{"compound": "Ca₂Zn₂Al₃", "space_group": "C2/m, monoclinic", "method": "r2SCAN meta-GGA", "ΔEf [eV/atom]": -0.27}
{"compound": "SrZn₂Pd₃", "space_group": "P6/mmm, hexagonal", "method": "r2SCAN+SOC", "ΔEf [eV/atom]": -0.68}